## KCaBeBr5 (C2/c)
r2SCAN+rVV10 results
density of states effective mass for electrons: 0.43 m0
Nc at 300 K: 7.2e+18 per cm³
energy separation to the next conduction band: 0.22 eV
effective mass of a hole (m*h): 3.9 m0
hole DOS mass mdh: 5.5 m0
Nv at 300 K: 3.2e+20 per cm³

## Rb2KTmF6 (C2/m, No. 12)
r2SCAN results
density of states effective mass for electrons: 0.53 m0
Nc at 300 K: 9.8e+18 per cm³
energy separation to the next conduction band: 2.38 eV
effective mass of a hole (m*h): 17 m0
hole DOS mass mdh: 12 m0
Nv at 300 K: 1.1e+21 per cm³

## Rb3CuHg2Cl8 (P-3m1, No. 164)
r2SCAN+rVV10 results
density of states effective mass for electrons: 0.44 m0
Nc at 300 K: 7.3e+18 per cm³
energy separation to the next conduction band: 0.98 eV
effective mass of a hole (m*h): 2.7 m0
hole DOS mass mdh: 12 m0
Nv at 300 K: 1.1e+21 per cm³

## Li2Co3F8 (C2/m, No. 12)
r2SCAN+U results
density of states effective mass for electrons: 25 m0
Nc at 300 K: 3.2e+21 per cm³
E(next same-spin CB) − E(lowest CB): 0.10 eV
absolute energy difference between the majority- and minority-spin conduction band edges: 0.63 eV
effective mass of a hole (m*h): 14 m0
hole DOS mass mdh: 11 m0

## dibasic lead sulfate (Pb3O2(SO4)) (P2_1/m, No. 11)
r2SCAN+rVV10 results
density of states effective mass for electrons: 2.8 m0
Nc at 300 K: 1.2e+20 per cm³
energy separation to the next conduction band: 0.36 eV
effective mass of a hole (m*h): 3.0 m0
hole DOS mass mdh: 7.4 m0
Nv at 300 K: 5.1e+20 per cm³

## RbNaInF5 (C2/c, No. 15)
r2SCAN results
density of states effective mass for electrons: 0.61 m0
Nc at 300 K: 1.2e+19 per cm³
energy separation to the next conduction band: 2.39 eV
effective mass of a hole (m*h): 18 m0
hole DOS mass mdh: 20 m0
Nv at 300 K: 2.2e+21 per cm³

## ordered Mg0.75Zn0.25Cl2 (R-3m, No. 166)
r2SCAN+rVV10 results
density of states effective mass for electrons: 0.51 m0
Nc at 300 K: 9.2e+18 per cm³
energy separation to the next conduction band: 1.61 eV
effective mass of a hole (m*h): 3.5 m0
hole DOS mass mdh: 11 m0
Nv at 300 K: 9e+20 per cm³

## AgCuAl2Te4 (I-42m, No. 121)
r2SCAN+rVV10 results
density of states effective mass for electrons: 0.17 m0
Nc at 300 K: 1.7e+18 per cm³
energy separation to the next conduction band: 0.57 eV
effective mass of a hole (m*h): 0.52 m0
hole DOS mass mdh: 1.2 m0
Nv at 300 K: 3.2e+19 per cm³